First-principles data

According to HISS, the (11-20) surface of NiAs-type CoSb (space group P63/mmc) (5.7 Å film) (remark: doubtful) has an E_vac − E_F of 4.87 eV.